First-principles data

We ran DFT (r2SCAN) on ZrRu6P4 in P-6m2 and found that its ΔE_hull is 12 meV per atom, its cohesive energy per atom is 5.96 eV atom⁻¹, its electronic DOS g(EF) is 0.36 per eV per atom, its γ_bare is 9.3 mJ/(mol K²) and its mass density is 9.08 g/cm³.
When ordered GaSb0.5P0.5 in P-4m2 is calculated with r2SCAN+rVV10, the CV,m at 50 K is 13.6 J/(mol K), the CV,m at 100 K is 28.2 J/(mol K), the CV,m at 200 K is 41.6 J/(mol K), the CV,m at 298 K is 45.8 J/(mol K), the CV,m at 600 K is 48.8 J/(mol K) and the CV,m at 1000 K is 49.4 J/(mol K).
When intermetallic Pd5Au4Al4 in I4/m is calculated with DFT (r2SCAN), the ΔE_hull is 48 meV per atom, the cohesive energy per atom is 4.32 eV atom⁻¹, the electronic DOS g(EF) is 0.27 per eV per atom, the γ_bare is 8.3 mJ/(mol K²), the mass density is 11.94 g/cm³ and the formation enthalpy with spin-orbit coupling is -0.588 eV atom⁻¹.
We ran DFT (r2SCAN) on intermetallic YInGaSn in Pmmm and found that its ΔE_hull is 59 meV per atom, its cohesive energy per atom is 3.64 eV atom⁻¹, its electronic DOS g(EF) is 0.38 per eV per atom, its γ_bare is 3.60 mJ/(mol K²), its mass density is 6.99 g/cm³ and its formation enthalpy with spin-orbit coupling is -0.489 eV atom⁻¹.